Calculated properties

Task: estimate the MACE-MPA-0 (machine-learned potential) result for LaRuMnSi2 [F222].
Answer: transverse elastic wave velocity in the polycrystal 2.929 km/s and θ_D from the mean sound velocity 371.4 K

Task: estimate the r2SCAN result for Ti5TaIn2 [I4/mmm, No. 139].
Answer: ρλ along the worst axis 61.3 ×10⁻¹⁶ Ω m²

Task: estimate the HSE06+D3 result for C9H11ClN2O [P-1, No. 2] (P = 1.5 GPa) (remark: doubtful).
Answer: reciprocal of the direction-averaged inverse hole effective mass 1.620 m_e

Q: What does r²SCAN and HSE06 give for MnGa2TeS3 [P1, No. 1] (remark: signs depend on the cell's orientation)?
A: The piezoelectric constant e21 is -0.02 C/m2, the piezoelectric constant e22 is -0.06 C/m2, the piezoelectric constant e23 is -0.01 C/m2, the piezoelectric constant e24 is 0.00 C/m2, the piezoelectric constant e25 is 0.04 C/m2 and the piezoelectric constant e26 is -0.04 C/m2.

Task: estimate the r²SCAN+rVV10 result for the (001) surface of Sr5Cd2Sb5F [Cmcm] (ending in Sr over Cd).
Answer: workfunction 2.27 eV

Q: What does r²SCAN+rVV10 give for TlPbDyCl6 [P-31c, No. 163] (remark: 4f levels left out)?
A: The hull distance is 57 meV/atom, the density ρ is 4.49 g/cm^3 and the energy of formation including the spin-orbit interaction is -1.883 eV per atom.

Q: What does HSE06 give for BaMo2F8 [Immm, No. 71]?
A: The maximum absolute local magnetic moment on Mo (atomic-sphere integration) is 1.68 Bohr magnetons.

Q: What does r2SCAN give for Na3AuS2 [R-3c, No. 167]?
A: The rms vibrational amplitude of sodium along a single axis at T = 298 K is 0.145 Å, the rms vibrational amplitude of gold along a single axis at T = 298 K is 0.120 Å and the rms vibrational amplitude of sulfur along a single axis at T = 298 K is 0.125 Å.

Task: estimate the HSE06 + spin-orbit coupling result for holes in MgCdTeSe [I212121].
Answer: largest ratio of power factor to scattering time at room temperature with a thermopower of at least 100 μV/K in magnitude 7.1 ×10¹⁰ W/(m K² s)

Q: What does r2SCAN give for pseudowollastonite-type SrSiO3?
A: The ε_s is 7.2.
Measurements on it find a static permittivity of 7 (approximate value).

Q: What does r²SCAN with HSE06 band edges give for an interstitial H atom (H_i) in normal spinel Mg2TiO4 (in the growth regime where the defect forms most readily)?
A: The energy of defect formation with the Fermi level at the gap centre is 1.39 eV.

Task: estimate the r²SCAN+rVV10 result for K2Sb4S7 [C2/c, No. 15] (300 K).
Answer: κ_lat 0.66 W m⁻¹ K⁻¹, k_L (no isotope scattering) 0.66 W m⁻¹ K⁻¹, polycrystalline lattice thermal conductivity (100 nm grain size) 0.58 W m⁻¹ K⁻¹, thermal diffusivity due to phonons 0.46 mm²/s, isochoric volumetric heat capacity 1.44 MJ/(m³ K) and mode-heat-capacity-weighted average anharmonic linewidth as a percentage of frequency 4.9